At the r2SCAN meta-GGA level, MgY₂Ag intermetallic [Ima2] shows a volume of the unit cell of 828.2 Å³, a number of formula units Z of 8 and a volume per atom of 25.88 Å³.
According to GFN1-xTB (tight binding), Ga2InP3 [P3m1] has a unit cell volume (6 atoms) of 140.7 Å³.
At the optB88-vdW level, C12H32N2O9 [C2] shows a unit cell volume (Z = 2) of 850.0 Å³.
According to DFT (PBEsol), HgBeZn2S4 [R3m] has a volume of the unit cell (hexagonal axes, Z = 3) of 463.5 Å³ and a volume per atom of 19.31 Å³.